[r2SCAN+rVV10] Ra3PI2 (space group C2/m): energy above hull = 25 meV/atom, cohesive energy = 3.45 eV/atom, states at Fermi level = 0.46 per eV per atom, unenhanced Sommerfeld coefficient = 6.48 mJ/(mol K²), density = 6.10 g/cm³, formation energy with spin-orbit coupling = -1.530 eV/atom
[r²SCAN] LaMg4Rh (space group Pmma): energy above hull = 0.0 meV/atom, cohesive energy = 3.04 eV/atom, states at Fermi level = 0.54 per eV per atom, unenhanced Sommerfeld coefficient = 7.62 mJ/(mol K²), density = 4.02 g/cm³
[PBEsol+DMFT] γ′-TaCo3: electronic heat capacity coefficient γ = 11.424 mJ/(mol K²)
[r2SCAN+rVV10] C20H20F6O4PS8 (space group P-1): energy above hull = 220 meV/atom, cohesive energy = 4.58 eV/atom, states at Fermi level = 0.06 per eV per atom, unenhanced Sommerfeld coefficient = 8.3 mJ/(mol K²), density = 1.89 g/cm³
[r²SCAN] Ni3RhSi4 (space group Pm): energy above hull = 4 meV/atom, cohesive energy = 5.32 eV/atom, states at Fermi level = 0.24 per eV per atom, unenhanced Sommerfeld coefficient = 4.56 mJ/(mol K²), density = 6.52 g/cm³
[r²SCAN] zircon-type ScVO4 (space group I41/amd): vibrational entropy (50 K) = 4.8 J/(mol K), vibrational entropy (100 K) = 24.0 J/(mol K), vibrational entropy (200 K) = 70.8 J/(mol K), vibrational entropy (298 K) = 110.4 J/(mol K), vibrational entropy (600 K) = 196.8 J/(mol K), vibrational entropy (1000 K) = 268.2 J/(mol K)
[r2SCAN with the coupling to phonons] body-centered tetragonal In: Sommerfeld coefficient γ in r2SCAN, with any correction for spin-orbit coupling = 1.99 mJ/(mol K²) [measured: Sommerfeld coefficient 1.6 mJ/(mol K²) (tetragonal)]
[r2SCAN+rVV10] Ag2HgSI2 (space group Cmc21): isochoric heat capacity (50 K) = 90.6 J/(mol K), isochoric heat capacity (100 K) = 120.6 J/(mol K), isochoric heat capacity (200 K) = 139.2 J/(mol K), isochoric heat capacity (298 K) = 144.6 J/(mol K), isochoric heat capacity (600 K) = 148.2 J/(mol K), isochoric heat capacity (1000 K) = 149.4 J/(mol K)
[PET-OMat, harmonic, on a structure that the potential relaxed and DFT didn't] Y2Mn2O5 (space group Pnnm): ratio of the lowest phonon gap's upper edge to its lower (1 if there is no gap) by a learned potential = 1, zero-point energy by a learned potential = 52.9 meV per atom, vibrational entropy at 298 K by a learned potential = 206.1 J/(mol K)
[r²SCAN] Ag2ZnAl (space group P4/mmm): energy above hull = 28 meV/atom, cohesive energy = 2.72 eV/atom, states at Fermi level = 0.18 per eV per atom, unenhanced Sommerfeld coefficient = 1.64 mJ/(mol K²), density = 8.13 g/cm³
[r²SCAN] ScPt2Si (space group Cmcm): vibrational entropy (50 K) = 15.2 J/(mol K), vibrational entropy (100 K) = 46.0 J/(mol K), vibrational entropy (200 K) = 96.4 J/(mol K), vibrational entropy (298 K) = 131.6 J/(mol K), vibrational entropy (600 K) = 198.0 J/(mol K), vibrational entropy (1000 K) = 248.4 J/(mol K)
[r²SCAN] Pd15In4Bi (space group P4/mmm): energy above hull = 21 meV/atom, cohesive energy = 4.10 eV/atom, states at Fermi level = 0.62 per eV per atom, unenhanced Sommerfeld coefficient = 29.4 mJ/(mol K²), density = 11.59 g/cm³, formation energy with spin-orbit coupling = -0.422 eV/atom
[PBEsol+DMFT] MoFe4Au (space group F-43m), (001) biaxial strain, ε = -2%: electronic heat capacity coefficient γ = 77.64 mJ/(mol K²)
[r²SCAN] SrCa4P8 (space group C2/m): vibrational entropy (50 K) = 23 J/(mol K), vibrational entropy (100 K) = 95 J/(mol K), vibrational entropy (200 K) = 240 J/(mol K), vibrational entropy (298 K) = 350 J/(mol K), vibrational entropy (600 K) = 563 J/(mol K), vibrational entropy (1000 K) = 725 J/(mol K)
[r²SCAN] G-phase Hf6Co7Al16: vibrational entropy (50 K) = 52 J/(mol K), vibrational entropy (100 K) = 197 J/(mol K), vibrational entropy (200 K) = 508 J/(mol K), vibrational entropy (298 K) = 748 J/(mol K), vibrational entropy (600 K) = 1221 J/(mol K), vibrational entropy (1000 K) = 1583 J/(mol K)
[PBEsol+DMFT] LaRh3In4 (space group Im-3m): electronic heat capacity coefficient γ = 29.896 mJ/(mol K²)